At the DFT (r2SCAN) level, Ti2InSnC [R3m] shows a unit-cell volume (hexagonal axes, 15 atoms) of 256.1 Å³.
At the PET-OMat-S (machine-learned potential) level, SnWO5 [Pmc21] (remark: doubtful) shows a unit-cell volume (14 atoms) of 193.1 Å³.
According to PET-MAD-S 1.6 (machine-learned potential), ordered Rb$_{3}$TeSe$_{0.5}$S$_{0.5}$ [P3] has a unit-cell volume (10 atoms) of 412.6 Å³.
At the r²SCAN+U level, PdTiO$_{2}$ [P-3m1] shows a unit-cell volume (Z = 2) of 106.2 Å³ and a volume per atom of 13.28 Å³.
At the DFT (PBEsol) level, Pd$_{4}$Te$_{3}$SeS$_{4}$ [P1] shows a unit-cell volume of 266.3 Å³ and a number of formula units Z of 1.
At the DFT (r2SCAN) level, TiTc$_{2}$Ge [Fm-3m] shows a unit-cell volume (16 atoms) of 228.3 Å³ and a volume per atom of 14.27 Å³.
At the r²SCAN+D3(BJ) level, Zr4SnTe10 [C2/m] shows a unit-cell volume of 937.9 Å³ and a number of atoms in the cell of 30.
According to DFT (LDA), CdSnO$_{2}$ [P4mm] has a unit-cell volume of 64.89 Å³ and a number of atoms in the cell of 4.
According to DFT (r2SCAN), Zr4RhCu [I422] has a unit-cell volume (12 atoms) of 231.7 Å³ and a volume per atom of 19.31 Å³.
At the DFT (r2SCAN) level, HgAlGaTe2Se2 [P1] shows a unit-cell volume of 207.1 Å³ and a number of atoms in the cell of 7.
At the DFT (PBEsol) level, Sc$_{2}$BAlN$_{4}$ [P3m1] shows a unit-cell volume of 89.53 Å³ and a number of atoms in the cell of 8.
According to SevenNet-0 (machine-learned potential), BaCdF$_{4}$ [R-3m] has a unit-cell volume (hexagonal axes, 18 atoms) of 309.4 Å³.
According to DFT (r2SCAN), Nb12N13 [I-4m2] has a unit-cell volume (50 atoms) of 536.5 Å³ and a volume per atom of 10.73 Å³.
At the DFT (r2SCAN) level, Ca$_{6}$Pd$_{5}$Sn [Immm] shows a unit-cell volume of 541.4 Å³, a number of formula units Z of 2 and a volume per atom of 22.56 Å³.
According to PET-OMAD-S (machine-learned potential), Ga$_{5}$AsSb$_{4}$ [P4/mmm] has a unit-cell volume of 217.9 Å³ and a number of formula units Z of 1.
At the DFT (PBEsol) level, ScAuCu [Cmcm] shows a unit-cell volume of 202.3 Å³, a number of atoms in the cell of 12 and a volume per atom of 16.86 Å³.
According to GFN1-xTB (tight binding), TiGe$_{3}$C$_{4}$ [P3m1] has a unit-cell volume of 97.53 Å³ and a number of atoms in the cell of 8.
At the SevenNet-l3i5 (machine-learned potential) level, KAgCl$_{3}$ [C2/c] (remark: doubtful: it relaxed to a cell whose proportions differ from the given one's by over 8%) shows a unit-cell volume (Z = 4) of 646.0 Å³ and a volume per atom of 32.30 Å³.
According to BEEF-vdW, Ca$_{3}$CdF$_{8}$ [Pm-3m] has a unit-cell volume (12 atoms) of 172.1 Å³.
According to SevenNet-0+D3(BJ) (machine-learned potential), LaScAl$_{2}$O$_{6}$ [P2$_{1}$/c] has a unit-cell volume of 244.4 Å³ and a number of atoms in the cell of 20.
At the DFT (r2SCAN) level, Sc$_{2}$Pt$_{3}$Si$_{5}$ [Cmc2$_{1}$] shows a unit-cell volume of 630.8 Å³, a number of formula units Z of 4 and a volume per atom of 15.77 Å³.
According to WC, BaLaCuSe$_{3}$ [Cmcm] has a unit-cell volume of 652.4 Å³ and a number of formula units Z of 4.
At the DFT (r2SCAN) level, ScAl$_{2}$N$_{3}$ [Cmc2$_{1}$] shows a unit-cell volume (Z = 4) of 276.2 Å³.
According to rev-vdW-DF2, Cd(OCN)2 [P-3m1] has a unit-cell volume of 105.3 Å³ and a number of formula units Z of 1.